| Crystal | Space group | System | Theory | Remark | Surface energy [J/m2] |
|---|---|---|---|---|---|
| Gd2Ni2In intermetallic | Cmmm, orthorhombic | (110)-oriented surface, outermost layer a half layer of In, subsurface Ni | DFT (r2SCAN) | - | 1.49 |
| Rb3LuGe2O7 | P63/mmc | (0001) surface | DFT (r2SCAN) | may be polar | 0.97 |